| formula | space group | case | theory | result |
|---|---|---|---|---|
| C12H8CuN4O2 | No. 2 | - | r2SCAN+rVV10 | hole effective mass at 5° from [011] 6.9 m₀; m_h at 4° to the (100) plane normal 45 m₀ |
| RbAu5 | P6/mmm | - | DFT (r2SCAN) | Re ε_r at 633 nm wavelength 1.5; imaginary part of the dielectric constant at a wavelength of 633 nm 7.4 |
| MoLi2NaF6 | No. 148 | uniaxial strain ε = +3% along [0001] | LC-ωPBE | maximum atom-resolved spin moment 2.041 μB; total energy per atom referenced to zero strain 2.888 meV atom⁻¹; axial stress under uniaxial loading (tensile positive) 2.585 GPa |
| TiK2Br4Cl2 | No. 139 | - | DFT (r2SCAN) | frequency of the lowest Γ-point optical mode (negative values denote imaginary frequencies) -34.71 1/cm; average high-frequency dielectric constant 3.609; direction-averaged n(0) 1.900 |
| Rb3BaBiP4O14 | No. 4 | - | DFT (r2SCAN) | 6p orbital population per Bi atom (occupied states) 1.2; mean energy of the filled bismuth 6p states measured from the valence band edge -4.20 eV; 3p orbital population per P atom (occupied states) 1.1; mean energy of the filled phosphorus 3p states measured from the valence band edge -4.91 eV; 2p orbital population per O atom (occupied states) 5.1; mean energy of the filled oxygen 2p states measured from the valence band edge -2.54 eV |
| Ga5Ti3Ba | No. 51 | - | DFT (r2SCAN) | average volume per atom 20 Å3/atom |
| AlAg3 | No. 139 | - | DFT (r2SCAN) | shortest Ag–Ag bond length 2.85 Å; closest Ag–Al contact distance 2.85 Å |
| Ru4TaTi3 | No. 139 | - | DFT (r2SCAN) | 3d orbital population per Ti atom (occupied states) 2.7; barycentre of the filled part of the Ti 3d band referenced to the Fermi energy -3.06 eV; 5d orbital population per Ta atom (occupied states) 3.8; barycentre of the filled part of the Ta 5d band referenced to the Fermi energy -3.78 eV; 4d orbital population per Ru atom (occupied states) 7.4; barycentre of the filled part of the Ru 4d band referenced to the Fermi energy -3.50 eV |